Simulation summary

Within GW (G0W0 from PBE), zinc-blende BeSe (under biaxial strain of -2.25% in the (001) plane) is found to have a calculated smallest direct gap of 5.868 eV. In the lab, unstrained BeSe (zincblende, F-43m) shows a smallest direct gap of 5.5 eV (direct gap at zone centre).